First-principles data

Within r²SCAN, AcOH (space group R-3m) is found to have a unit cell volume (hexagonal axes, Z = 6) of 318.5 Å³.

Within HSE, Hg2CdMgSe4 (space group I-42m, #121) is found to have a unit cell volume of 456.6 Å³ and a number of atoms in the cell of 16.

niobium(IV) oxide (space group I4_1/amd, #141) was studied in HSE, where its unit cell volume equals 139.7 Å³, its number of atoms in the cell equals 12 and its volume per atom equals 11.64 Å³.

BiAgPI (space group R3m, #160) was studied in GGA-PBEsol, where its unit cell volume (hexagonal axes) equals 308.5 Å³, its number of formula units Z equals 3 and its volume per atom equals 25.71 Å³.

Hf2CrN (space group Immm) was studied in HSE (remark: doubtful: it relaxed to a cell whose proportions differ from the given one's by over 8%), where its unit cell volume equals 127.3 Å³ and its number of formula units Z equals 2.

TmSbTe (space group P4/nmm, #129) was studied in GGA-PBE, where its unit cell volume equals 166.0 Å³ and its number of atoms in the cell equals 6.

Al6Ga2GdLa (space group Amm2, #38) was studied in PBEsol+U, where its unit cell volume (20 atoms) equals 394.9 Å³ and its volume per atom equals 19.74 Å³.

CrMgKO4F (space group Pna2_1, #33) was studied in r²SCAN, where its unit cell volume equals 985.0 Å³ and its number of atoms in the cell equals 64.